Within PET-OMAD-S (machine-learned potential), Ti2MoGe6 (space group C222) is found to have a shear modulus (Hill average) of 93.28 GPa, a Young's modulus (Hill average) of 227.2 GPa, a Poisson's ratio (Hill average) of 0.218, a longitudinal speed of sound in a polycrystal of 5.827 km/s, a transverse speed of sound in a polycrystal of 3.501 km/s and an elastic Debye temperature of 465.3 K. hexagonal ScMn₆Sn₂Ge₄ (space group P6/mmm) was studied in r2SCAN, where its sizes of spin moments (with spin-orbit coupling, Mn) equals 2.59 μB. Within r2SCAN+U, monoclinic MnH₂CPO₆ (space group C2/m) is found to have an electron effective mass of 27.00 m_e. Within r2SCAN+rVV10, monoclinic CoNSe (space group C2/m) is found to have an electrons per atom (filled shells, Co 3d) of 7.7, a band centre from the Fermi level (filled shells, Co 3d) of -2.55 eV, an electrons per atom (filled shells, N 2p) of 3.0, a band centre from the Fermi level (filled shells, N 2p) of -7.14 eV, an electrons per atom (filled shells, Se 4p) of 4.5 and a band centre from the Fermi level (filled shells, Se 4p) of -3.94 eV. amorphous La–Hf–Nb–O (17.5 at.% La, 9.8 at.% Hf, 7.7 at.% Nb and 65 at.% O) was studied in r2SCAN+rVV10 (remark: a learned potential made the glass), where its density equals 6.68 g/cm³. Sr2YBiO6 (space group P21/c) was studied in r2SCAN, where its highest phonon frequency equals 666 cm-1, its mean phonon frequency equals 284 cm-1, its Debye temperature of the mean phonon frequency equals 544 K, its widest phonon gap equals 86 cm-1, its zero point energy equals 52.7 meV/atom and its isochoric specific heat at 298 K equals 0.365 J/(g K). Within r2SCAN, AuCu3-type TmIn₃ is found to have a density of 8.90 g/cm³, an energy above competing phases of -81 meV/atom and a states at Fermi level of 0.48 per eV per atom. Within r2SCAN+rVV10 and r2SCAN, La(H2PO2)3·H2O (space group P-1) is found to have a strongest infrared line of 3359 cm-1, a strongest infrared line's intensity of 1656 km/mol, a total infrared intensity of 11204 km/mol and a highest polar longitudinal frequency of 3535 cm-1.